According to r2SCAN+U, Co2Mn3Fe(PO4)6 (space group No. 1) has an effective mass of holes at 12° to the ac-plane normal of 1.6 m0, a hole effective mass m_h* at 16° to the [11−1] axis of 6.1 m0 and a hole effective mass m_h* at 16° to the [101] axis of 17 m0.
At the r²SCAN level, Mg5Pd10Si16 (110) (space group No. 216) (outermost layer 4 Si, subsurface Mg and, on the other side, outermost layer Mg3Pd4Si4, subsurface 4 Si) shows a mean surface excess energy per unit area of 1.31 J m⁻² and a directionally averaged mean tensile surface stress f of 0.9 N/m.
At the the study of a defect in HSE06 (with r2SCAN's lattice and size correction) level, a Sn_Zn center in MgZn2Se3 (space group No. 9) shows a HSE06 donor ionization energy of 1.13 eV and a HSE06 depth of the defect's deepest level from the nearer band edge of 1.33 eV.
According to PBEsol, K3ZnF6 (space group No. 2) has an enthalpy of formation of -2.39 eV/atom.